| Compound | Space group | System | Method | Remark | Result |
|---|---|---|---|---|---|
| Y2SnSe4 (yttrium tin selenide) | C2/m | - | HSE06 with spin–orbit coupling | - | thermoelectric power of the undoped crystal at 600 K -116 μV/K; thermoelectric power of the undoped crystal at 900 K -106 μV/K |
| Li4GeO4 (lithium orthogermanate) | Cmcm | Ge vacancy | r2SCAN with HSE06 band edges | further charges may be stable | acceptor level (0/-) above E_v 2.13 eV; acceptor level (0/-) below E_c 4.06 eV; double acceptor level (-/2-) above E_v 3.40 eV; double acceptor level (-/2-) below E_c 2.79 eV; triple acceptor level (2-/3-) above E_v 3.99 eV; triple acceptor level (2-/3-) below E_c 2.20 eV |
| NaLiTcO4 (sodium lithium technetium oxide) | Cmcm | - | HSE06 hybrid DFT | - | calculated minimum direct band gap 2.04 eV |
| NdCuW2O8 (neodymium copper tungsten oxide) | P-1 | p-type transport | HSE06 hybrid DFT | - | thermoelectric power (TEP) at 300 K with doping of 1e+18 per cubic centimetre 656 μV/K; thermoelectric power (TEP) at 300 K with doping of 1e+19 per cubic centimetre 459 μV/K; thermoelectric power (TEP) at 300 K with doping of 1e+20 per cubic centimetre 265 μV/K; thermoelectric power (TEP) at 300 K with doping of 1e+21 per cubic centimetre 100 μV/K |